| compound | symmetry | functional | remark | result |
|---|---|---|---|---|
| hexagonal La$_3$Ni$_2$PdSn$_3$ | No. 189 | DFT-r2SCAN | - | elastic constant (C11) 130 GPa; elastic constant (C12) 42.7 GPa; elastic constant (C13) 73.0 GPa; elastic constant (C33) 136 GPa; elastic constant (C44) 50.7 GPa |
| monoclinic ordered In$_{3.5}$Ga$_{1.5}$Sn | No. 10 | DFT-r2SCAN | elastically unstable | elastic constant (C44) -0.7 GPa; elastic constant (C55) 6.2 GPa; elastic constant (C66) 8.5 GPa; elastic constant (C15) 0.0 GPa; elastic constant (C25) 3.2 GPa; elastic constant (C35) -1.5 GPa |
| monoclinic Mg$_2$Ta$_2$VO$_8$ | No. 15 | r2SCAN+U | - | elastic constant (C46) -3.1 GPa |
| monoclinic C$_3$HClS$_3$ | No. 14 | r2SCAN+rVV10 | - | elastic constant (C46) 1.5 GPa |
| orthorhombic Mg$_3$Zr$_2$In$_3$ | No. 47 | DFT-r2SCAN | - | elastic constant (C44) 58.5 GPa; elastic constant (C55) 60.1 GPa; elastic constant (C66) 62.8 GPa |
| Al2Se2S | Imm2 | r2SCAN+rVV10 and r2SCAN | - | elastic constant (C11) 101 GPa; elastic constant (C12) 4.9 GPa; elastic constant (C13) 21.6 GPa; elastic constant (C22) 89.9 GPa; elastic constant (C23) 23.2 GPa; elastic constant (C33) 47.3 GPa |
| tetragonal RbIO$_4$ (rubidium metaperiodate) | No. 88 | DFT-r2SCAN | - | elastic constant (C11) 35.3 GPa; elastic constant (C12) 20.1 GPa; elastic constant (C13) 15.3 GPa; elastic constant (C33) 33.3 GPa; elastic constant (C44) 12.3 GPa; elastic constant (C66) 15.8 GPa |
| monoclinic Ca$_2$PtSi$_2$ | No. 12 | DFT-r2SCAN | - | elastic constant (C46) 14.7 GPa |
| triclinic Sc$_{11}$Nb$_3$O$_{24}$ | No. 1 | DFT-r2SCAN | - | elastic constant (C24) -4.3 GPa; elastic constant (C25) -1.4 GPa; elastic constant (C26) 11.2 GPa; elastic constant (C34) -7.5 GPa; elastic constant (C35) 22.3 GPa; elastic constant (C36) -7.0 GPa |
| monoclinic EuGd$_2$BeO$_5$ | No. 14 | DFT-r2SCAN | - | elastic constant (C44) 64.0 GPa; elastic constant (C55) 85.8 GPa; elastic constant (C66) 95.1 GPa; elastic constant (C15) 2.7 GPa; elastic constant (C25) 5.4 GPa; elastic constant (C35) 7.7 GPa |
| Sc4SiPSe2 | P2/m | DFT-r2SCAN | - | elastic constant (C11) 164 GPa; elastic constant (C12) 45.8 GPa; elastic constant (C13) 53.8 GPa; elastic constant (C22) 162 GPa; elastic constant (C23) 55.0 GPa; elastic constant (C33) 152 GPa |
| orthorhombic Ho$_3$GaS$_6$ | No. 36 | DFT-r2SCAN | - | elastic constant (C11) 148 GPa; elastic constant (C12) 38.7 GPa; elastic constant (C13) 45.1 GPa; elastic constant (C22) 121 GPa; elastic constant (C23) 36.2 GPa; elastic constant (C33) 147 GPa |
| monoclinic Mn$_2$HfTe$_4$ | No. 12 | r2SCAN+rVV10 | - | elastic constant (C46) 0.2 GPa |
| orthorhombic Sr$_{11}$InSb$_9$ | No. 45 | r2SCAN+rVV10 | - | elastic constant (C44) 25.4 GPa; elastic constant (C55) 23.9 GPa; elastic constant (C66) 24.9 GPa |
| triclinic C$_9$H$_9$BrCuN$_5$ | No. 2 | r2SCAN+rVV10 | - | elastic constant (C44) 30.5 GPa; elastic constant (C55) 9.6 GPa; elastic constant (C66) 5.1 GPa; elastic constant (C14) -7.2 GPa; elastic constant (C15) 0.2 GPa; elastic constant (C16) 1.6 GPa |
| CuSO4·5H2O | P-1 | r2SCAN+rVV10 | - | elastic constant (C45) -1.0 GPa; elastic constant (C46) -4.7 GPa; elastic constant (C56) 2.1 GPa |
| rhombohedral Cu$_3$TaTeS$_3$ | No. 160 | DFT-r2SCAN | - | elastic constant (C11) 72.9 GPa; elastic constant (C12) 20.4 GPa; elastic constant (C13) 29.5 GPa; elastic constant (C33) 73.9 GPa; elastic constant (C44) 33.3 GPa; elastic constant (C14) 4.8 GPa |
| monoclinic Na$_5$Co$_3$F$_{14}$ | No. 14 | r2SCAN+U | - | elastic constant (C11) 88.4 GPa; elastic constant (C12) 17.6 GPa; elastic constant (C13) 31.2 GPa; elastic constant (C22) 90.3 GPa; elastic constant (C23) 32.1 GPa; elastic constant (C33) 69.8 GPa |
| orthorhombic BaCaZnP$_2$ | No. 36 | r2SCAN+rVV10 | - | elastic constant (C44) 27.6 GPa; elastic constant (C55) 39.2 GPa; elastic constant (C66) 49.6 GPa |
| Mg2CdZnSe4 | I-42m | r2SCAN+rVV10 and r2SCAN | - | elastic constant (C11) 70.6 GPa; elastic constant (C12) 48.8 GPa; elastic constant (C13) 48.1 GPa; elastic constant (C33) 68.0 GPa; elastic constant (C44) 26.9 GPa; elastic constant (C66) 27.5 GPa |
| monoclinic Mg$_5$P$_8$ | No. 12 | DFT-r2SCAN | - | elastic constant (C44) 43.9 GPa; elastic constant (C55) 46.9 GPa; elastic constant (C66) 45.3 GPa; elastic constant (C15) 0.3 GPa; elastic constant (C25) 2.6 GPa; elastic constant (C35) 0.1 GPa |
| monoclinic K$_2$MgZn$_2$Se$_4$ | No. 12 | r2SCAN+rVV10 | - | elastic constant (C11) 55.8 GPa; elastic constant (C12) 18.7 GPa; elastic constant (C13) 18.2 GPa; elastic constant (C22) 86.6 GPa; elastic constant (C23) 16.9 GPa; elastic constant (C33) 60.9 GPa |
| MgIn | Pmma | DFT-r2SCAN | - | elastic constant (C44) 14.3 GPa; elastic constant (C55) 4.2 GPa; elastic constant (C66) 9.5 GPa |
| ZrNb2As | Cmcm | DFT-r2SCAN | - | elastic constant (C11) 251 GPa; elastic constant (C12) 107 GPa; elastic constant (C13) 118 GPa; elastic constant (C22) 267 GPa; elastic constant (C23) 105 GPa; elastic constant (C33) 285 GPa |
| orthorhombic CaPtGaSn | No. 38 | DFT-r2SCAN | - | elastic constant (C44) 36.7 GPa; elastic constant (C55) 42.5 GPa; elastic constant (C66) 70.7 GPa |
| cubic MgRhAgIn | No. 216 | DFT-r2SCAN | - | elastic constant (C11) 130 GPa; elastic constant (C12) 109 GPa; elastic constant (C44) 68.9 GPa |
| rhombohedral CaSc$_3$Ni$_8$ | No. 160 | DFT-r2SCAN | - | elastic constant (C11) 224 GPa; elastic constant (C12) 105 GPa; elastic constant (C13) 93.7 GPa; elastic constant (C33) 231 GPa; elastic constant (C44) 50.1 GPa; elastic constant (C14) -13.9 GPa |
| HfTi3Zn4 | P4/mmm | DFT-r2SCAN | - | elastic constant (C11) 152 GPa; elastic constant (C12) 105 GPa; elastic constant (C13) 106 GPa; elastic constant (C33) 158 GPa; elastic constant (C44) 102 GPa; elastic constant (C66) 106 GPa |
| NbAsO4 | P-1 | DFT-r2SCAN | - | elastic constant (C24) -6.8 GPa; elastic constant (C25) -0.7 GPa; elastic constant (C26) -0.1 GPa; elastic constant (C34) 7.9 GPa; elastic constant (C35) 7.4 GPa; elastic constant (C36) -0.9 GPa |
| monoclinic NdP$_5$O$_{14}$ (neodymium ultraphosphate) | No. 14 | DFT-r2SCAN | - | elastic constant (C11) 119 GPa; elastic constant (C12) 18.2 GPa; elastic constant (C13) 37.9 GPa; elastic constant (C22) 96.0 GPa; elastic constant (C23) 38.0 GPa; elastic constant (C33) 134 GPa |
| orthorhombic BaH$_2$TeO$_2$F$_4$ | No. 31 | DFT-r2SCAN | - | elastic constant (C11) 71.7 GPa; elastic constant (C12) 16.9 GPa; elastic constant (C13) 20.1 GPa; elastic constant (C22) 76.4 GPa; elastic constant (C23) 28.4 GPa; elastic constant (C33) 68.0 GPa |
| orthorhombic Au$_2$(SeO$_3$)$_2$(SeO$_4$) | No. 36 | r2SCAN+rVV10 and r2SCAN | - | elastic constant (C44) 5.9 GPa; elastic constant (C55) 18.7 GPa; elastic constant (C66) 9.2 GPa |